Computed values

## La3GeBi in Cmcm, #63
r²SCAN+rVV10 results
remark: metallic, and in good metals electrons carry most of the heat
bulk over shear modulus: 1.66
longitudinal sound speed: 3.45 km/s
transverse sound speed: 1.99 km/s
mean sound speed: 2.21 km/s
Debye temperature: 205 K
minimum lattice thermal conductivity: 0.40 W/(m K)

## CsTl2CuCl5 in I422, #97
r²SCAN+U+rVV10 results
energy above hull: 24 meV/atom
density: 5.05 g/cm³
formation energy with spin-orbit coupling: -1.244 eV/atom

## KFeMo2O8 in P-3m1, #164
r²SCAN+U results
elastic constant (C11): 111 GPa
elastic constant (C12): 50.1 GPa
elastic constant (C13): 16.1 GPa
elastic constant (C33): 40.2 GPa
elastic constant (C44): 18.0 GPa
elastic constant (C14): 2.1 GPa

## C6H16F2N4O2 in P1, #1
HSE results
calculated band gap: 6.8 eV

## Mg2Pd3Cu3 in Pmmm, neutral Mg-on-Cu antisite (next to 4 Cu, 4 Mg and 4 Pd), 32-atom cell, from the pure elements
BEEF-vdW results
remark: doubtful: it includes the strain energy of another functional's geometry
formation energy: 0.1 eV

## rock-salt magnesium selenide, -2% biaxial strain in the (001) plane
TASK results
calculated smallest direct gap: 5.247 eV
observed: unstrained MgSe (zincblende, F-43m): band gap 4.0 eV

## MnMoN in Pmn21, #31, double counting: following, bands: r2scan, kelvin: 600
r²SCAN+DMFT at 600 K, paramagnetic results
paramagnet's gap by DMFT: 0.0 eV

## Ni2ScAsO6 in R3, #146
r²SCAN+U and HSE06 results
static dielectric constant: 13

## ordered Mg0.8Zn0.2Se in R3m, #160
vdW-DF2 results
volume: 27 Å³/atom

## C38H8F20Mo2N2O8 in P-1
r²SCAN+rVV10 results
energy above hull: 365 meV/atom
cohesive energy: 5.48 eV/atom
density: 2.24 g/cm³

## Ca(111) [Fm-3m]/InGaO3(0001) [P63/mmc] junction
r²SCAN+rVV10 results
shortest distance across: 2.17 Å
interface dipole: -1.16 eV

## LiOsF6 in R-3, #148
r²SCAN results
elastic constant (C11): 36.7 GPa
elastic constant (C12): -3.8 GPa
elastic constant (C13): 15.1 GPa
elastic constant (C33): 58.7 GPa
elastic constant (C44): 24.6 GPa
elastic constant (C14): -7.6 GPa

## interface of In0.625Ga0.375As with InAs, (001) orientation, at the in-plane lattice constant of In0.625Al0.375As
HSE06 + spin-orbit coupling results
electron barrier from the first layer into the second: -0.0871 eV
hole barrier from the first layer into the second: -0.108 eV
calculated first layer's gap: 0.514 eV
calculated second layer's gap: 0.319 eV

## ekanite (Ca2ThSi8O20)
r²SCAN results
remark: signs depend on the cell's orientation
ions' part of the Pockels coefficient (r41): 0.25 pm/V

## Na4GaBr5 in I4/m, #87
HSE results
lowest optical phonon at the zone centre (negative if imaginary): 38.01 cm⁻¹

## potassium orthostannate (K4SnO4) in P-1, #2, temperature: 300
Boltzmann equation in r²SCAN results
mean lattice thermal conductivity in r2SCAN at 300 K: 1.27 W/(m K)
lattice thermal conductivity in its worst direction at 300 K by the Boltzmann equation in r2SCAN: 1.14 W/(m K)
ratio of the best direction's lattice thermal conductivity to the worst's at 300 K by the Boltzmann equation in r2SCAN: 1.29
mean width of the phonons, as a share of their frequency, at 300 K by the Boltzmann equation in r2SCAN: 5.60 %
share of the lattice thermal conductivity that is tunnelling between modes at 300 K by the Boltzmann equation in r2SCAN: 31.00 %

## CoSi4 in P3121, #152, Fe on the Co site, 1 in 6
HSE results
substitution energy: 0.7 eV

## InAs0.625Sb0.375/In0.6875Al0.3125As0.375Sb0.625 on InAs0.625Sb0.375(001)
HSE06 + spin-orbit coupling results
remark: a layer has next to no gap
electron barrier from the first layer into the second: 0.556 eV
hole barrier from the first layer into the second: -0.003 eV
calculated first layer's gap: 0.005 eV
calculated second layer's gap: 0.558 eV

## barium vanadium sulfide (BaVS3) in Pm-3m, #221, at 2 GPa
mBEEF results
density of states within about 0.2 eV of the Fermi level: 0.743 states/eV per atom
spin polarisation near the Fermi level: 92.45 %

## Hf2InN in R-3m, #166
SOGGA results
volume: 16 Å³/atom

## Mg5VO6 in C2/m, #12, temperature: 300
Boltzmann equation in r²SCAN results
remark: without scattering by spins
mean lattice thermal conductivity at 300 K by the Boltzmann equation in r2SCAN: 29.98 W/(m K)
lattice thermal conductivity in r2SCAN at 300 K in the worst direction: 26.59 W/(m K)
ratio of the lattice thermal conductivity in r2SCAN at 300 K in the best direction to that in the worst: 1.32

## N2H9InP2O8 in Fdd2, #43
r²SCAN results
electrons per atom (filled shells, N 2p): 4.2
band centre from the valence band top (filled shells, N 2p): -6.96 eV
electrons per atom (filled shells, H 1s): 0.4
band centre from the valence band top (filled shells, H 1s): -7.16 eV
electrons per atom (filled shells, In 5s): 0.5
band centre from the valence band top (filled shells, In 5s): -6.38 eV

## ordered Ga0.5Al0.5N in Pmc21, #26, p-type conduction
r²SCAN + spin-orbit coupling results
highest power factor over relaxation time (300 K): 16 ×10¹⁰ W/(m K² s)
highest power factor over relaxation time (600 K): 43 ×10¹⁰ W/(m K² s)
highest power factor over relaxation time (900 K): 67 ×10¹⁰ W/(m K² s)

## Sc2GaSb in Cmcm, #63
GGA-PBEsol results
calculated band gap: 0.0 eV

## C34H20N2O8 in P-1, #2
r²SCAN+rVV10 results
volume: 10 Å³/atom

## Cr3BO6 in Pnma, #62
r²SCAN+U and HSE06 results
strongest infrared line: 1013 cm-1
strongest infrared line's intensity: 1250 km/mol
total infrared intensity: 8126 km/mol
highest polar longitudinal frequency: 1110 cm-1

## thallium manganese chloride (TlMnCl3) in Pnma, #62
r²SCAN results
formation energy: -1.5 eV/atom

## Mg2Fe7O12 in C2/c
r²SCAN+U results
electron density of states mass: 4.2 m_e
effective density of conduction states at 300 K: 2.1e+20 per cm³
distance to the next conduction band of its spin: 0.00 eV
distance to the conduction bottom of the other spin: 0.39 eV
hole mass: 4.8 m_e
hole density of states mass: 4.0 m_e

## Mg8LaZn4 in I4/mmm, #139, neutral Mg monovacancy (12-fold site), 52-atom cell, from the pure elements
r²SCAN+SOC results
remark: doubtful: it includes the strain energy of another functional's geometry
formation energy: 1.4 eV

## Li6TlIrO6 in R-3m
r²SCAN results
energy above hull: 32 meV/atom
cohesive energy: 4.17 eV/atom
density: 6.36 g/cm³
formation energy with spin-orbit coupling: -1.625 eV/atom

## C18H15CrNO3 in P-1, #2
r²SCAN+rVV10 results
nearest neighbours (H–C): 1.08 Å
nearest neighbours (C–O): 1.16 Å
nearest neighbours (C–C): 1.33 Å
nearest neighbours (N–C): 1.33 Å
nearest neighbours (Cr–C): 1.81 Å

## HfTi2N2 in Immm, #71
linear response in r²SCAN results
electron-phonon coupling λ: 0.37